a-SiAlOxNy (Si:Al = 82:18, O:N = 34:66) / r2SCAN (remark: a learned potential made the glass) / static dielectric constant ε0: 7.96
a-Zn0.62Sn0.38O1.38 / r2SCAN (remark: a learned potential made the glass) / static dielectric constant ε0: 14.808
a-Ge15Sb34Se51 / r2SCAN (remark: a learned potential made the glass) / static dielectric constant ε0: 22.524
amorphous Si60N40 at 2.742 g/cm³ / r2SCAN (remark: a learned potential made the glass) / static dielectric constant ε0: 13.043
a-Ta0.56W0.25Ge0.19O2.53 / r2SCAN (remark: a learned potential made the glass) / static dielectric constant ε0: 14.174
a-In0.54Sn0.29W0.17O1.9 / r2SCAN (remark: a learned potential made the glass) / static dielectric constant ε0: 15.9
a-SiBAlSrOxNy (Si:B:Al:Sr = 71:13:8:8, O:N = 38:62) / r2SCAN (remark: a learned potential made the glass) / static dielectric constant ε0: 8.259
a-Si0.89B0.11O1.945 / r2SCAN (remark: a learned potential made the glass) / static dielectric constant ε0: 3.633
a-In0.43Sn0.29Al0.28O1.645 / r2SCAN (remark: a learned potential made the glass) / static dielectric constant ε0: 13.398
a-Ge0.55Zr0.28Si0.17O2 / r2SCAN (remark: a learned potential made the glass) / static dielectric constant ε0: 9.577
amorphous Ge30Si17S30Te23 / r2SCAN (remark: a learned potential made the glass) / static dielectric constant ε0: 12.378
a-Ta0.58Y0.34Zr0.08O2.12 / r2SCAN (remark: a learned potential made the glass) / static dielectric constant ε0: 19.269
a-Y0.55Al0.38Hf0.07O1.535 / r2SCAN (remark: a learned potential made the glass) / static dielectric constant ε0: 15.001
a-Hf0.66Zr0.19Lu0.15O1.925 / r2SCAN (remark: a learned potential made the glass) / static dielectric constant ε0: 19.7
a-Sn0.71Mg0.29O1.71 / r2SCAN (remark: a learned potential made the glass) / static dielectric constant ε0: 13.327
a-As20S32Sb22Se26 / r2SCAN (remark: a learned potential made the glass) / static dielectric constant ε0: 19.614
a-Ge9Sb39Se52 / r2SCAN (remark: a learned potential made the glass) / static dielectric constant ε0: 25.747
a-SiZrOxNy (Si:Zr = 86:14, O:N = 34:66) / r2SCAN (remark: a learned potential made the glass) / static dielectric constant ε0: 8.747
a-Sb40Se37Te23 / r2SCAN (remark: a learned potential made the glass) / static dielectric constant ε0: 33.103
a-Al0.35Zn0.34In0.31O1.33 / r2SCAN (remark: a learned potential made the glass) / static dielectric constant ε0: 11.594
a-Ge8S32Te60 / r²SCAN+rVV10 (remark: a learned potential made the glass) / static dielectric constant ε0: 25.4
amorphous 47.7In2O3·32.8SiO2·8.6Ga2O3·10.9WO3 / r2SCAN (remark: a learned potential made the glass) / static dielectric constant ε0: 12.9
a-Si0.86Mg0.14O1.86 / r2SCAN (remark: a learned potential made the glass) / static dielectric constant ε0: 4.460
a-In0.81Ge0.1Mg0.09O1.505 / r2SCAN (remark: a learned potential made the glass) / static dielectric constant ε0: 15.070
amorphous Si78Al22 oxynitride with 33% N / r2SCAN (remark: a learned potential made the glass) / static dielectric constant ε0: 6.262
amorphous Ge23Se57Te20 / r2SCAN (remark: a learned potential made the glass) / static dielectric constant ε0: 10.361
a-Ge29S5Se66 / r2SCAN (remark: a learned potential made the glass) / static dielectric constant ε0: 8.082
a-HfYZrOxNy (Hf:Y:Zr = 67:19:14, O:N = 53:47) / r2SCAN (remark: a learned potential made the glass) / static dielectric constant ε0: 24.405